LaIrGeP in P4/nmm
functional: DFT (r2SCAN)
states at the Fermi level per eV per atom of its element (La 5d): 0.33
states at the Fermi level per eV per atom of its element (La 4f): 0.085
states at the Fermi level per eV per atom of its element (Ir 5d): 0.34
states at the Fermi level per eV per atom of its element (Ge 4s): 0.081
states at the Fermi level per eV per atom of its element (Ge 4p): 0.15
states at the Fermi level per eV per atom of its element (P 3p): 0.26

AuCu3-type YTl3
functional: DFT (r2SCAN)
states at the Fermi level per eV per atom of its element (Y 4d): 0.72
states at the Fermi level per eV per atom of its element (Tl 6s): 0.074
states at the Fermi level per eV per atom of its element (Tl 6p): 0.31

monoclinic Fe2Ni8Cu in C2/m, monoclinic
functional: DFT (r2SCAN)
states at the Fermi level per eV per atom of its element (Fe 3d): 0.49
states at the Fermi level per eV per atom of its element (Ni 3d): 0.88
states at the Fermi level per eV per atom of its element (Cu 3d): 0.21

rhombohedral BaY2Rh9 in R-3m, rhombohedral
functional: DFT (r2SCAN)
states at the Fermi level per eV per atom of its element (Ba 5d): 0.28
states at the Fermi level per eV per atom of its element (Y 4d): 0.22
states at the Fermi level per eV per atom of its element (Rh 4d): 1.11

cubic Ba2YSnO6 in Fm-3m, cubic
functional: DFT (r2SCAN)
states at the Fermi level per eV per atom of its element (Ba 5d): 0.046
states at the Fermi level per eV per atom of its element (Y 4d): 0.016
states at the Fermi level per eV per atom of its element (Sn 5s): 0.00
states at the Fermi level per eV per atom of its element (Sn 5p): 0.010
states at the Fermi level per eV per atom of its element (O 2p): 0.82

tetragonal ScNi2Si3 in I4/mmm, tetragonal
functional: DFT (r2SCAN)
states at the Fermi level per eV per atom of its element (Sc 3d): 0.59
states at the Fermi level per eV per atom of its element (Ni 3d): 0.36
states at the Fermi level per eV per atom of its element (Si 3p): 0.22

orthorhombic Ca4AuInN2 in Amm2, orthorhombic
functional: DFT (r2SCAN)
states at the Fermi level per eV per atom of its element (Ca 3d): 0.10
states at the Fermi level per eV per atom of its element (Au 5d): 0.046
states at the Fermi level per eV per atom of its element (In 5s): 0.024
states at the Fermi level per eV per atom of its element (In 5p): 0.77
states at the Fermi level per eV per atom of its element (N 2p): 0.083

orthorhombic MgRhIn4 in Pmma, orthorhombic
functional: DFT (r2SCAN)
states at the Fermi level per eV per atom of its element (Rh 4d): 0.33
states at the Fermi level per eV per atom of its element (In 5s): 0.055
states at the Fermi level per eV per atom of its element (In 5p): 0.24

monoclinic Ba3NSe in C2/c, monoclinic
functional: r2SCAN+rVV10
states at the Fermi level per eV per atom of its element (Ba 5d): 0.037
states at the Fermi level per eV per atom of its element (N 2p): 0.006
states at the Fermi level per eV per atom of its element (Se 4p): 0.008

MgAg2Al in P4/mmm
functional: DFT (r2SCAN)
states at the Fermi level per eV per atom of its element (Ag 4d): 0.034
states at the Fermi level per eV per atom of its element (Al 3p): 0.31

Ba2AuHfTe5 in Cmc21
functional: r2SCAN+rVV10
states at the Fermi level per eV per atom of its element (Ba 5d): 0.059
states at the Fermi level per eV per atom of its element (Au 5d): 0.27
states at the Fermi level per eV per atom of its element (Hf 5d): 0.083
states at the Fermi level per eV per atom of its element (Te 5s): 0.004
states at the Fermi level per eV per atom of its element (Te 5p): 0.37

Er3InN in Pm-3m
functional: DFT (r2SCAN)
states at the Fermi level per eV per atom of its element (Er 5d): 0.57
states at the Fermi level per eV per atom of its element (In 5s): 0.001
states at the Fermi level per eV per atom of its element (In 5p): 0.011
states at the Fermi level per eV per atom of its element (N 2p): 0.031